First-principles data

Ba2InO3Cl (space group P4/nmm, tetragonal) by r2SCAN → lowest optical phonon at the zone centre (negative if imaginary) 40.30 cm⁻¹, mean electronic relative permittivity 3.820, long-wavelength refractive index (mean over directions) 1.954, birefringence (extraordinary less ordinary index) -0.021
KLa2NbO6 (space group C2/m, monoclinic), +3% biaxial strain in (010), no Poisson relaxation by HSE06 → lowest optical phonon at the zone centre (negative if imaginary) 77.33 cm⁻¹
Sc2InAlN4 (space group Pm) by PET-OMAD-S (machine-learned potential) → lowest optical phonon at the zone centre (negative if imaginary) 111.7 cm⁻¹
CdHg2ZnTe4 (space group P-4m2, tetragonal), under biaxial strain of +1% in the (110) plane by PET-OMat-S (machine-learned potential) → lowest optical phonon at the zone centre (negative if imaginary) 23.77 cm⁻¹